First-principles data

Within PET-MAD-S 1.6+D3(BJ) (machine-learned potential), Sc2AlN3 (Immm) is found to have a unit cell volume of 122.6 Å³ and a number of formula units Z of 2.

LaInAlGe2 (#156) was studied in PBEsol, where its unit cell volume equals 118.5 Å³, its number of atoms in the cell equals 5 and its volume per atom equals 23.71 Å³.

TaReSi (#189) was studied in PBEsol, where its conventional cell volume equals 131.3 Å³ and its number of atoms in the cell equals 9.

Rb4NaCu3F12 (#139) was studied in r²SCAN, where its conventional cell volume (40 atoms) equals 564.4 Å³.

Within r2SCAN+rVV10, Ga5SbSe2Te7 (P3m1) is found to have a unit cell volume (15 atoms) of 401.2 Å³.

Within PBE, FeMnPdNi (#47) is found to have a volume of the conventional unit cell (Z = 1) of 52.64 Å³.

Y2MoO2 (#139) was studied in SCAN+rVV10 (remark: not the ground state), where its cell volume V equals 186.1 Å³ and its number of atoms in the cell equals 10.

TaBGe2 (R3m) was studied in PBEsol, where its cell volume V (hexagonal axes) equals 180.1 Å³ and its number of formula units Z equals 3.

Sc3SbSe2Te4 (#160) was studied in rVV10, where its volume of the unit cell (hexagonal axes, Z = 3) equals 888.0 Å³ and its volume per atom equals 29.60 Å³.

Within PBE, ZrMnSi (#26) is found to have a unit cell volume of 187.1 Å³, a number of formula units Z of 4 and a volume per atom of 15.59 Å³.

TbNiGa2 (#63) was studied in r²SCAN, where its unit cell volume (16 atoms) equals 274.6 Å³.

Within LDA, K5SeCl3 (#189) is found to have a conventional cell volume of 358.6 Å³ and a number of atoms in the cell of 9.

Mg17AuAl11 (#8) was studied in r²SCAN, where its volume of the conventional unit cell equals 1132 Å³ and its number of formula units Z equals 2.

Sn7Sb2Te2 (#166) was studied in PBEsol, where its unit cell volume (hexagonal axes) equals 2991 Å³ and its number of formula units Z equals 9.

Within r²SCAN, MgYNi2Si2 (#164) is found to have a unit cell volume (Z = 1) of 93.53 Å³.

Within PBEsol, Cs2SCl4IBr (#107) is found to have a volume of the conventional unit cell (Z = 2) of 563.4 Å³.

RbNiF3 (#221) was studied in CHGNet 0.3.0 (machine-learned potential), where its cell volume V (5 atoms) equals 70.78 Å³.

CdSbSe2Cl (#62) was studied in r2SCAN+rVV10, where its unit cell volume equals 510.0 Å³ and its number of formula units Z equals 4.

Ba2Cu2ThS5 (C2/m) was studied in r²SCAN, where its cell volume V (Z = 2) equals 480.2 Å³.

Within r²SCAN, Tm2Pt (Pnma) is found to have a unit-cell volume (Z = 4) of 282.5 Å³.

Sr3Rh4Ga2 (#12) was studied in r²SCAN, where its conventional cell volume equals 399.4 Å³, its number of atoms in the cell equals 18 and its volume per atom equals 22.19 Å³.

rock salt ZrN was studied in rSCAN, where its unit-cell volume equals 96.17 Å³ and its number of formula units Z equals 4.

InSe (#160) was studied in PBE+D3(BJ), where its unit cell volume (hexagonal axes) equals 348.3 Å³, its number of formula units Z equals 6 and its volume per atom equals 29.02 Å³.

MgHgS2 (#8) was studied in optB88-vdW, where its volume of the unit cell equals 182.1 Å³ and its number of formula units Z equals 2.